First-principles data

Compound, Space group, Method, Remark, Result
Hf2CuAl5, "P4/mmm, no. 123", r²SCAN, -, unit cell volume 130.0 Å³; number of atoms in the cell 8
SrAg2Al3, "P6/mmm, no. 191", LDA, -, conventional cell volume 115.2 Å³; number of formula units Z 1
RhNi3Si2, "Pmc21, no. 26", PET-OMat-S (machine-learned potential), -, unit cell volume 141.3 Å³; number of atoms in the cell 12
TiAgZnIn, "P4mm, no. 99", GGA-PBEsol, -, unit cell volume 67.52 Å³; number of atoms in the cell 4
MgAl2Te4, "P-42m, no. 111", r2SCAN+rVV10, -, unit-cell volume (7 atoms) 224.2 Å³
Sm6IrO12, "R-3, no. 148", r²SCAN, doubtful: the cell isn't fully relaxed, "unit-cell volume (hexagonal axes, 57 atoms) 813.0 Å³"
InGa2Al3As3P3, P1, GFN1-xTB (tight binding), -, unit-cell volume (Z = 2) 543.7 Å³; volume per atom 22.65 Å³
InNbS2, "P-6m2, no. 187", r2SCAN+rVV10, -, conventional cell volume (Z = 1) 78.88 Å³; volume per atom 19.72 Å³